r2SCAN+U, harmonic gives CuNiF6 (space group R-3) a r²SCAN+U mean phonon frequency ⟨ω⟩ of 307 cm^-1, a highest lattice vibrational frequency from r2SCAN with a Hubbard U correction of 615 cm^-1 and a phonon zero-point energy E_ZP from r2SCAN with a Hubbard U correction of 57.1 meV/atom.